| crystal | space group | functional | result |
|---|---|---|---|
| Ga4NP2Bi | Pmm2 | N12 | unit cell volume (Z = 1) 160.0 Å³ |
| ordered NiSb0.5P0.5 | P-6m2 | r2SCAN+rVV10 | unit cell volume (4 atoms) 58.60 Å³ |
| ZnWO3 | R-3c | GGA-PBEsol | unit cell volume (hexagonal axes) 316.1 Å³; number of atoms in the cell 30 |
| HfTa2VO6 | P-1 | GGA-PBE | conventional cell volume (20 atoms) 271.4 Å³; volume per atom 13.57 Å³ |
| LaSbRu2O6 | R3 | GGA-PBE | unit cell volume (hexagonal axes) 372.6 Å³; number of atoms in the cell 30 |
| BAl3N4 | Pm | GGA-PBEsol | volume of the unit cell 74.70 Å³; number of formula units Z 1; volume per atom 9.338 Å³ |
| TaMoSe3Te | P3m1 | PBE+D3(BJ) | unit cell volume (Z = 1) 129.6 Å³ |
| Ge | C2/m | GFN1-xTB (tight binding) | cell volume V 402.6 Å³; number of atoms in the cell 16 |